Computed values

| formula | symmetry | system | functional | first inflection of the O K edge with a whole hole [eV] | first peak of the O K edge with a whole hole [eV] | cross-section at the first peak of the O K edge with a whole hole [Mb] | tallest peak of the O K edge with a whole hole [eV] |
|---|---|---|---|---|---|---|---|
| Co₂MgO₄ | Fd3̄m | element: O, hole: whole | r2SCAN, with a whole hole | 530.7 | 531.1 | 1.461 | 531.1 |